Simulation summary

We ran PET-OMat-S (machine-learned potential) on NiCo2Sn2 [Pmma] and found that its unit cell volume is 152.1 Å³ and its number of formula units Z is 2. We ran r2SCAN+rVV10 on tetragonal Ga2Rh4CrCd [#123] and found that its unit cell volume is 112.5 Å³ and its number of atoms in the cell is 8. We ran HSE06 on AuAg2In2 [I4mm] and found that its cell volume is 202.1 Å³ and its number of formula units Z is 2. When tetragonal PdCaGeSi2 [#107] is calculated with mBEEF, the unit-cell volume is 182.1 Å³, the number of formula units Z is 2 and the volume per atom is 18.21 Å³. When Ti2Cu2Si2AsP [P4mm] is calculated with r2SCAN, the unit cell volume (8 atoms) is 112.8 Å³. When trigonal Al2Mn2Ge [#164] is calculated with PBEsol, the unit cell volume (5 atoms) is 71.93 Å³. When orthorhombic AlZnPO [#29] is calculated with r2SCAN, the unit cell volume is 248.3 Å³, the number of atoms in the cell is 16 and the volume per atom is 15.52 Å³. We ran r2SCAN+D3(BJ)-ATM on tetragonal ZrHfSrBaO6 [#131] and found that its unit-cell volume is 286.9 Å³ and its number of atoms in the cell is 20. When tetragonal PtTa [#123] is calculated with EAM (force field) (remark: doubtful: it relaxed to a cell whose proportions differ from the given one's by over 8%), the cell volume (Z = 1) is 33.16 Å³ and the volume per atom is 16.58 Å³. We ran SevenNet-0 (machine-learned potential) on MgZn2O3 [Imm2] and found that its cell volume V (12 atoms) is 148.6 Å³. When BaSr2CaS4 [Cmmm] is calculated with PBEsol, the unit cell volume is 427.3 Å³ and the number of atoms in the cell is 16. When InAl3N3Sb [Pm] is calculated with LDA, the cell volume V is 125.7 Å³, the number of atoms in the cell is 8 and the volume per atom is 15.71 Å³. When trigonal WZrN [#157] is calculated with r2SCAN+rVV10, the volume of the conventional unit cell is 122.9 Å³ and the number of atoms in the cell is 9. When trigonal VWC2 [#164] is calculated with LDA+SOC, the cell volume V (4 atoms) is 38.64 Å³. When orthorhombic AuFe8B8 [#71] is calculated with r2SCAN, the unit cell volume (Z = 2) is 294.4 Å³. When trigonal SiSn [#156] is calculated with GFN1-xTB (tight binding), the unit cell volume (8 atoms) is 219.4 Å³ and the volume per atom is 27.43 Å³.